We ran r²SCAN on Cu₂HgO₃ (space group C2/c, no. 15) and found that its volume is 14 Å3/atom.
When KTaTe₂ (space group P6₃/mmc, no. 194) is calculated with r2SCAN+rVV10, the volume is 28 Å3/atom.
When CoAgInSe₃ (space group Cm, no. 8) is calculated with MACE-MPA-0 (machine-learned potential) (remark: not the ground state), the volume is 26 Å3/atom.
We ran r²SCAN on Rb₃Ca₂BiO₆ (space group C2/m, no. 12) and found that its volume is 17 Å3/atom.
We ran HSE06 on Sr₂ScAuO₆ (space group Fm3̄m, no. 225) and found that its volume is 13 Å3/atom.
When Sc₂GeSe₅ (space group Pmm2, no. 25) is calculated with r2SCAN+rVV10, the volume is 24 Å3/atom.
We ran r²SCAN on TaCo2Ru (space group P4/mmm) and found that its volume is 13 Å3/atom.
When LuPt₂Be (space group Cmcm, no. 63) is calculated with r²SCAN, the volume is 16 Å3/atom.